[r2SCAN] base-centered orthorhombic (BCO) TiNi, dilute solid solution of tantalum (remark: it replaces Ti; with a chemical potential of -0.27 eV for the replaced atom): ΔH_sol (elemental solute reference) = 0.17 eV
[r2SCAN] YbPdIn2 [Cmcm, No. 63], dilute solid solution of aluminum (remark: it replaces In; with a chemical potential of -0.42 eV for the replaced atom): ΔH_sol (elemental solute reference) = -0.38 eV
[r2SCAN] EuZrSe3 [Pnma, No. 62], dilute solid solution of aluminum (remark: it replaces Zr; with a chemical potential of -3.01 eV for the replaced atom): ΔH_sol (elemental solute reference) = -0.90 eV
[r2SCAN] V8C7 [P4332], dilute Sn solute (remark: it replaces V; with a chemical potential of -1.21 eV for the replaced atom): ΔH_sol (elemental solute reference) = 4.87 eV
[r2SCAN] Nb5GaSn2 [I4/mcm, No. 140], dilute solid solution of lanthanum (remark: it replaces Nb; with a chemical potential of -0.39 eV for the replaced atom): ΔH_sol (elemental solute reference) = 1.33 eV
[r2SCAN] L10 FePd [P4/mmm, No. 123], dilute solid solution of copper (remark: it replaces Fe; with a chemical potential of -0.02 eV for the replaced atom): ΔH_sol (elemental solute reference) = 0.04 eV
[r2SCAN] Ni7PdSi8 [P-1, No. 2], dilute solid solution of phosphorus (remark: it replaces Si; with a chemical potential of -0.1 eV for the replaced atom): ΔH_sol (elemental solute reference) = 0.08 eV
[r2SCAN] B2 FeCo [Pm-3m, No. 221], dilute solid solution of silver (remark: it replaces Fe; with a chemical potential of -0.43 eV for the replaced atom): ΔH_sol (elemental solute reference) = 1.46 eV